Calculated properties

formula & space group & theory & result & measured \\
\hline
TlIO₂F₂ & Pca2₁ & r2SCAN & energy above hull 0.0 meV/atom; cohesive energy 2.95 eV/atom; density 5.91 g/cm³; formation energy with spin-orbit coupling -1.109 eV/atom & - \\
Cs2NaRhI6 & Fm-3m & r²SCAN+rVV10 & energy above hull 50 meV/atom; cohesive energy 2.83 eV/atom; density 4.95 g/cm³; formation energy with spin-orbit coupling -1.097 eV/atom & - \\
RbBaVSe₄ & P2₁/m & r²SCAN+rVV10 & energy above hull 0.0 meV/atom; cohesive energy 4.16 eV/atom; density 4.49 g/cm³ & - \\
γ-MnS & P63mc & r2SCAN & energy above hull 0.0 meV/atom; cohesive energy 4.21 eV/atom; density 3.38 g/cm³ & density = 3.248 g/cm³ (wurtzite); MnS (Fm-3m): cohesive energy = 773.7 kJ/mol (enthalpy of atomisation at 298 K) \\